At the r²SCAN level, Ag₂O₄ScY [P-3m1] shows an electrons per atom (filled shells, O 2p) of 5.0 and a band centre from the valence band top (filled shells, O 2p) of -2.66 eV.
At the r²SCAN+rVV10 level, GaI₆Rb₅ [C2/m] shows an electrons per atom (filled shells, Rb 4p) of 6.0, a band centre from the valence band top (filled shells, Rb 4p) of -10.01 eV, an electrons per atom (filled shells, Ga 4s) of 2.0, a band centre from the valence band top (filled shells, Ga 4s) of -3.06 eV, an electrons per atom (filled shells, Ga 4p) of 1.0 and an electrons per atom (filled shells, I 5p) of 5.7.
According to r²SCAN+rVV10, C₁₅H₁₀MnO₇ [C2/c] has an electrons per atom (filled shells, Mn 3d) of 5.2, a band centre from the valence band top (filled shells, Mn 3d) of -1.63 eV, an electrons per atom (filled shells, H 1s) of 0.5, a band centre from the valence band top (filled shells, H 1s) of -7.10 eV, an electrons per atom (filled shells, C 2p) of 2.5 and a band centre from the valence band top (filled shells, C 2p) of -5.61 eV.
At the r²SCAN level, C₄FeY₂ [Ibam] shows an electrons per atom (filled shells, Y 4d) of 1.8, a band centre from the Fermi level (filled shells, Y 4d) of -3.69 eV, an electrons per atom (filled shells, Fe 3d) of 6.8, a band centre from the Fermi level (filled shells, Fe 3d) of -2.10 eV, an electrons per atom (filled shells, C 2p) of 3.2 and a band centre from the Fermi level (filled shells, C 2p) of -4.74 eV.
According to r²SCAN, Mg₁₇PdZn₁₁ [Cm] has an electrons per atom (filled shells, Pd 4d) of 9.6, a band centre from the Fermi level (filled shells, Pd 4d) of -3.47 eV, an electrons per atom (filled shells, Zn 3d) of 10 and a band centre from the Fermi level (filled shells, Zn 3d) of -7.66 eV.
At the r²SCAN level, LaSc₆Y [P-6m2] shows an electrons per atom (filled shells, Sc 3d) of 1.8 and a band centre from the Fermi level (filled shells, Sc 3d) of -0.86 eV.
According to r²SCAN, AuPd₃Sb [C2/c] has an electrons per atom (filled shells, Sb 5p) of 3.2 and a band centre from the Fermi level (filled shells, Sb 5p) of -4.45 eV.
At the r²SCAN level, ZrCo3Ge2 [C2/m] shows an electrons per atom (filled shells, Ge 4p) of 3.1 and a band centre from the Fermi level (filled shells, Ge 4p) of -3.96 eV.